[HSE06 + spin-orbit coupling] interface of InxAl1−xP (x = 0.5) with gallium arsenide (substrate: AlP0.625Sb0.375(001)): VBO (first layer − the second layer) = -0.771 eV, computed band gap of the first layer = 2.098 eV, computed band gap of the second layer = 1.117 eV; vs measured: the interface of GaAs with In0.5Al0.5P: valence band offset = 0.62 eV (GaAs's edge is the higher)
[vdW-DF3-opt1] HfCu4Zn intermetallic (F-43m, no. 216), -1.5% uniaxial strain along [110]: density of states within about 0.2 eV of the Fermi energy = 0.198 states/eV per atom
[r2SCAN meta-GGA] NaLiO (Cmmm): ω_max(Γ) of the simulation cell = 635.2 cm^-1
[r²SCAN+rVV10 shifted to the HSE06 gap] C14H16CdN2O6S (C2/c, no. 15): n(589 nm, E ⊥ ab) = 1.61, refractive index along the b axis at 589 nm = 1.98, refractive index at 589 nm for light polarized along a = 2.14
[r²SCAN+rVV10] Bi2TeSeBr2 (P3m1, no. 156): energy offset between the first and second valence bands = 0.32 eV
[r²SCAN+U] strontium iron fluoride (SrFeF5) (Immm, no. 71): mean atomic spin moment of iron including its induced spin density = 5 Bohr magnetons
[r2SCAN meta-GGA] In3GaAl3As7 (R3m) (remark: without LO-TO splitting): highest phonon wavenumber at q = 0 (without LO–TO splitting) = 379 cm^-1
[r2SCAN meta-GGA] praseodymium copper oxide (Pr4CuO7) (C2/m, no. 12): E(VB) − E(VB−1) in the spin channel of the valence-band maximum = 0.77 eV